Computed values

Task: estimate the r2SCAN+rVV10 result for a film of cubic sodium fluoride (100) on sodalite-type tetracalcium trialuminate (100).
Answer: work of separation 0.708 J/m², shortest distance across 1.81 Å and interface dipole 0.810 eV

Q: What does r2SCAN+rVV10 give for a film of cubic PdCu$_3$(100) on orthorhombic ScAlN$_2$(010) [wurtzite (10-10)] (remark: this method failed a lab check: work of separation)?
A: The work of separation is 2.17 J/m².

Q: What does r2SCAN+rVV10 give for a film of hexagonal Ta$_3$AlC$_2$(0001) on titanium disilicide (001) [Fddd]?
A: The work of separation is 4.74 J/m², the shortest distance across is 2.54 Å and the contact potential is 1.35 eV.

Task: estimate the r2SCAN+rVV10 result for the calcium carbonate (10−14)–palladium(001) interface (remark: this method failed a lab check: a work of adhesion's change between two substrates).
Answer: work of separation 0.750 J/m², work of adhesion (at most twice the metal's surface energy) 0.748 J/m² and contact angle 130 degrees

Q: What does r2SCAN+rVV10 give for a film of cubic calcium sulfide (100) on cubic barium stannate (100), fit 3?
A: The work of separation is 0.893 J/m², the shortest distance across is 2.34 Å and the interface dipole is -0.496 eV.

Task: estimate the r2SCAN+rVV10 result for a film of rhombohedral ZnPdF$_6$(01-12) on orthorhombic TaVO$_5$(100).
Answer: work of separation 0.557 J/m², shortest distance across 1.91 Å and interface dipole 0.0747 eV

Q: What does r2SCAN+rVV10 give for Pbcn CaNb2O6(100) on P63/mmc WSe2(0001)?
A: The work of separation is 0.338 J/m², the shortest distance across is 3.06 Å and the interface dipole is -0.649 eV.

Q: What does r2SCAN+rVV10 give for a film of indium monoselenide (0001) [P6$_3$/mmc] on rhombohedral Ba$_2$NF(01-12), fit 2?
A: The work of separation is 0.487 J/m², the shortest distance across is 3.59 Å and the interface dipole is 2.47 eV.

Task: estimate the r2SCAN+rVV10 result for I-42d MgGeP2(100) on Cmcm Ta3N5(110).
Answer: work of separation 1.11 J/m², shortest distance across 1.75 Å and interface dipole 0.58 eV

Task: estimate the r2SCAN+rVV10 result for I4/mcm Nb5Si3(110) on R-3m MoB2(01-12), fit 2.
Answer: work of separation 5.15 J/m², shortest distance across 2.18 Å and contact potential -0.211 eV

Task: estimate the r2SCAN+rVV10 result for a film of 6H silicon carbide (0001)B on rhombohedral RbNdO$_2$(0001).
Answer: work of separation 0.47 J/m², shortest distance across 3.06 Å and interface dipole 2.69 eV

Q: What does r2SCAN+rVV10 give for P6/mmm YbSi2(11-21) on R-3m Ba3V2O8(01-15) (remark: this method failed a lab check: work of separation)?
A: The work of separation is 1.06 J/m².

Q: What does r2SCAN+rVV10 give for a film of monoclinic Pd$_5$B$_2$(11-1) on tetragonal barium titanate (100) (remark: this method failed a lab check: work of separation)?
A: The work of separation is 1.20 J/m².

Task: estimate the r2SCAN+rVV10 result for Fm-3m Ir(110) on Pm-3m ThTe(110), fit 3.
Answer: work of separation 4.08 J/m², shortest distance across 2.47 Å and contact potential 2.40 eV

Task: estimate the r2SCAN+rVV10 result for a film of cubic sodium bromide (100) on orthorhombic CsS(101), fit 3.
Answer: work of separation 0.181 J/m², shortest distance across 2.88 Å and interface dipole 0.983 eV

Task: estimate the r2SCAN+rVV10 result for a film of hexagonal cadmium(0001) on cubic tantalum nitride (100).
Answer: work of separation 1.20 J/m², shortest distance across 2.58 Å and contact potential 0.98 eV

Task: estimate the r2SCAN+rVV10 result for F-43m GaP(110) on Pm-3m SrZrO3(100).
Answer: work of separation 0.83 J/m², shortest distance across 1.89 Å and interface dipole 1.36 eV

Task: estimate the r2SCAN+rVV10 result for Pmmn Cu3Sn(100) on Cmc21 Zn2PN3(100) (remark: this method failed a lab check: work of separation).
Answer: work of separation 1.37 J/m²

Q: What does r2SCAN+rVV10 give for the V-ended vanadium diboride (0001)–gold(001) interface?
A: The work of separation is 4.00 J/m², the work of adhesion (at most twice the metal's surface energy) is 2.79 J/m², the contact angle is 0 degrees and the spacing is 2.08 Å.

Task: estimate the r2SCAN+rVV10 result for a film of triclinic Fe$_3$Al$_2$Si$_3$(001) on rhombohedral Ge$_4$As$_2$Te$_7$(0001).
Answer: work of separation 1.18 J/m², shortest distance across 2.38 Å and interface dipole 0.13 eV

Task: estimate the r2SCAN+rVV10 result for a film of tetragonal lanthanum copper oxysulfide (102) on defect chalcopyrite zinc aluminum telluride (100).
Answer: work of separation 0.28 J/m², shortest distance across 2.79 Å and interface dipole -0.18 eV

Q: What does r2SCAN+rVV10 give for the thorium dioxide (110)–hafnium(0001) interface (remark: this method failed a lab check: a work of adhesion's change between two substrates)?
A: The work of separation is 1.61 J/m², the work of adhesion (at most twice the metal's surface energy) is 1.61 J/m² and the contact angle is 105 degrees.

Task: estimate the r2SCAN+rVV10 result for a film of rhombohedral NaTlO$_2$(10-14) on tetragonal barium titanate (110).
Answer: work of separation 0.886 J/m², shortest distance across 1.86 Å and interface dipole -1.06 eV

Task: estimate the r2SCAN+rVV10 result for P-6m2 NbN(10-10) on Fm-3m Li2S(110), fit 2 (remark: this method failed a lab check: work of separation).
Answer: work of separation 0.630 J/m²

Q: What does r2SCAN+rVV10 give for a film of D03 triiron silicide (110) on pyrochlore lanthanum zirconate (110) (remark: this method failed a lab check: work of separation)?
A: The work of separation is 0.89 J/m².

Task: estimate the r2SCAN+rVV10 result for Fm-3m VH2(111) on I4122 CdAs2(100) (remark: this method failed a lab check: work of separation).
Answer: work of separation 1.04 J/m²

Q: What does r2SCAN+rVV10 give for a film of tetragonal tin(101) on tetragonal zirconium dihydride (112), fit 3?
A: The work of separation is 1.67 J/m², the shortest distance across is 2.59 Å and the contact potential is 0.890 eV.

Task: estimate the r2SCAN+rVV10 result for a film of cubic TbHg(110) on hexagonal aluminum nitride (11-20) (remark: this method failed a lab check: work of separation).
Answer: work of separation 1.83 J/m²

Task: estimate the r2SCAN+rVV10 result for bilayer Nb2PdTe6 (remark: this method failed a lab check: work of separation).
Answer: work of separation 0.363 J/m²

Q: What does r2SCAN+rVV10 give for a film of cuprite cuprous oxide (111) on hexagonal perovskite Ba$_5$Nb$_4$O$_{15}$(0001)?
A: The work of separation is 0.994 J/m², the shortest distance across is 1.91 Å and the interface dipole is 2.48 eV.

Task: estimate the r2SCAN+rVV10 result for a film of orthorhombic strontium pyrotantalate (010) on tetragonal barium titanate (110).
Answer: work of separation 1.07 J/m², shortest distance across 2.37 Å and interface dipole -0.43 eV

Q: What does r2SCAN+rVV10 give for a film of cubic sodium fluoride (100) on cubic sodium bromide (100)?
A: The work of separation is 0.212 J/m², the shortest distance across is 2.61 Å and the interface dipole is -0.379 eV.